Simulation summary

Hf4Ge2CN (P-3m1) by r2SCAN -> mean atomic volume 15 Å³ per atom
Cu2Bi (P6_3/mmc), on the lattice of Cu2In by vdW-DF-C09 -> electronic DOS in a window of about ±0.2 eV centered on the Fermi energy 0.328 states/eV per atom